Computed values

compound & symmetry & case & theory & remark & result & experimental value \\
\hline
BaLaInO4 & Pca21 & - & r²SCAN & - & distance to the next valence band 0.00 eV & - \\
K2ZnSi2O6 & C222_1, orthorhombic & electron carriers & r2SCAN + spin-orbit coupling & - & Seebeck coefficient at 900 K (doping 1e+18 per cm³) -538 μV/K; Seebeck coefficient at 900 K (doping 1e+19 per cm³) -341 μV/K; Seebeck coefficient at 900 K (doping 1e+20 per cm³) -159 μV/K & - \\
K2S & Fm-3m & - & diffusion Monte Carlo on cohesion (with LDA's fixed nodes) & - & cohesive energy by diffusion Monte Carlo 2.83 eV per atom & cohesive energy = 199.9 kcal/mol \\
hexagonal ZIS & P-3m1, trigonal & - & HSE06 + spin-orbit coupling & - & undoped conductivity over relaxation time (a, 600 K) 0.00072 ×10¹⁸ per Ω m s; undoped conductivity over relaxation time (a, 900 K) 0.028 ×10¹⁸ per Ω m s & - \\
C12H12EuNaO12 & C222_1, orthorhombic & - & r2SCAN+rVV10 & - & hole mass (along c) 1.1 m_e & - \\
ScGeSbTe4 & R3m, rhombohedral & - & optB86b-vdW & doubtful: it includes the strain energy of another functional's geometry & formation energy -0.51 eV/atom & - \\
L12 Pd3Ag & - & - & r²SCAN & - & plasma frequency 6.09 eV; rms Fermi velocity 4.89 ×10⁵ m/s; resistivity times mean free path 8.00 ×10⁻¹⁶ Ω m²; spin polarisation of current 4 % & - \\
Sr2CuO2Br & R-3m, rhombohedral & point defect N(O) & r2SCAN with HSE06 band edges & - & zero phonon line (hole capture at charge -1) 2.38 eV; relaxation energy (hole capture at charge -1) 0.51 eV; mean phonon energy (hole capture at charge -1) 46 meV; lower bound on the Huang Rhys factor (hole capture at charge -1) 11.1; classical barrier to nonradiative capture (hole capture at charge -1) 1.74 eV; emission peak if radiative (hole capture at charge -1) 1.88 eV & - \\
Rb3Cr(OH)6 & R-3c, rhombohedral & - & r2SCAN+U & - & nearest neighbours (O–H) 0.96 Å; nearest neighbours (Cr–O) 2.02 Å; nearest neighbours (Rb–O) 2.85 Å & - \\
La2CuInSe5 & Cmc2_1, orthorhombic & - & r²SCAN & - & bulk over shear modulus 2.34; longitudinal sound speed 4.15 km/s; transverse sound speed 2.17 km/s; mean sound speed 2.42 km/s; Debye temperature 249 K; minimum lattice thermal conductivity 0.56 W/(m K) & - \\
Rb2TaF2Br4(110) surface & C2/m, monoclinic & 11.9 Å film & HSE03+SOC & - & computed band gap 0.00 eV & - \\
sulvanite-type copper niobium selenide & - & - & r²SCAN & - & electron density of states mass 2.5 m_e; effective density of conduction states at 300 K 9.8e+19 per cm³; distance to the next conduction band 0.51 eV; hole mass 0.82 m_e; hole density of states mass 1.9 m_e; effective density of valence states at 300 K 6.3e+19 per cm³ & - \\